First-principles data

crystal, space group, theory, result
Ba2InTeO6, "Fm-3m, cubic", r2SCAN, highest NQR line (O) 2.21 MHz
Fr2KGaCl6, Fm-3m, r²SCAN+rVV10, highest NQR line (Cl) 12.4 MHz